DFT results

Crystal  Symmetry  Functional  Result
ordered Ba0.25Ca0.75Se  P63/mmc  MACE-MPA-0 (machine-learned potential)  unit-cell volume 465.7 Å³; number of atoms in the cell 16
Sr8V8O23  I4/mmm  r2SCAN  conventional cell volume (78 atoms) 918.1 Å³